DFT results

According to HSE06, an antimony self-interstitial in monoclinic GeSb₄S₇ [P2₁/m, #11] (remark: further charges may be stable) has a transition level above valence band (+3/-1) of 1.12 eV and a transition level below conduction band (+3/-1) of 0.50 eV.

At the r2SCAN+rVV10 with HSE06 band edges level, a missing selenium atom in rhombohedral BiSiSe₃ [R3̄, #148] (remark: further charges may be stable) shows a transition level above valence band (+2/+1) of 0.08 eV, a transition level below conduction band (+2/+1) of 1.22 eV, a transition level above valence band (+1/0) of 0.08 eV, a transition level below conduction band (+1/0) of 1.22 eV, a transition level above valence band (0/-2) of 0.76 eV and a transition level below conduction band (0/-2) of 0.55 eV.

At the DD-RSH-CAM level, S vacancy in Ag2Ga2TeS3 [C2] (site 4c at 0.25 0.71 0.7) (remark: further charges may be stable) shows a transition level above valence band (+2/0) of 1.00 eV, a transition level below conduction band (+2/0) of 1.33 eV, a transition level above valence band (0/-1) of 1.85 eV, a transition level below conduction band (0/-1) of 0.47 eV, a transition level above valence band (-1/-2) of 2.24 eV and a transition level below conduction band (-1/-2) of 0.08 eV.

At the HSE06 level, aluminum replacing carbon in 21R-SiC (on the 3a site, fractional coordinates 0, 0, 0.27) (remark: further charges may be stable) shows a transition level above valence band (+3/+1) of 0.76 eV, a transition level below conduction band (+3/+1) of 1.98 eV, a transition level above valence band (+1/0) of 1.40 eV, a transition level below conduction band (+1/0) of 1.34 eV, a transition level above valence band (0/-1) of 2.26 eV and a transition level below conduction band (0/-1) of 0.48 eV. Measurements on SiC (6H, P63mc) find a defect level above the valence band of 0.257 eV (for Al, acceptor, optical ionisation energy). Measurements on SiC (phase not stated) find a defect level above the valence band of 200 meV, or 0.2 eV (for Al, acceptor, approximate, same for all polytypes).

According to r2SCAN+rVV10 with HSE06 band edges, interstitial hydrogen in monoclinic In₂Ag₂Te₃S [C2, #5] (remark: further charges may be stable) has a transition level above valence band (+1/-1) of 0.97 eV and a transition level below conduction band (+1/-1) of 0.10 eV.

At the r2SCAN with HSE06 band edges level, a missing phosphorus atom in monoclinic Sr₂P₂S₆ [P2₁/c, #14] (remark: further charges may be stable) shows a transition level above valence band (+1/-1) of 2.23 eV and a transition level below conduction band (+1/-1) of 2.04 eV.

According to HSE06, Mn on Ti's site in Bi12TiO20 [I23] has a transition level above valence band (+2/+1) of 0.37 eV, a transition level below conduction band (+2/+1) of 3.16 eV, a transition level above valence band (+1/-2) of 1.94 eV and a transition level below conduction band (+1/-2) of 1.59 eV.

According to DD-RSH-CAM, a missing nitrogen atom in α-P₃N₅ [C2/c, #15] (frac. coords [0.13, 0.36, 0.19], Wyckoff symbol 8f) (remark: further charges may be stable) has a transition level above valence band (-2/-3) of 6.25 eV and a transition level below conduction band (-2/-3) of 0.17 eV.